Formula; Space group; Theory; Drude plasma frequency [eV]; Fermi velocity v_F (rms) [×10⁵ m/s]; ρ_0λ product [×10⁻¹⁶ Ω m²]; Minimum unscreened plasma frequency [eV]; Maximum plasma frequency [eV]; Resistivity–mean free path product along the best axis [×10⁻¹⁶ Ω m²]
Pt6B; Fddd; r2SCAN meta-GGA; 5.40; 3.95; 7.99; 5.06; 5.78; 7.37